Simulation summary

Formula; Symmetry; Theory; Result
HgTeO4; No. 15; HSE06; unit cell volume (Z = 4) 421.0 Å³
CdHgZn2S4; No. 156; PET-MAD-S 1.6 (machine-learned potential); "unit cell volume 180.3 Å³; number of atoms in the cell 8"